Simulation summary

Li₂CdSiSe₂Te₂ in Fmm2
functional: BLYP
volume of the unit cell (Z = 4): 947.6 Å³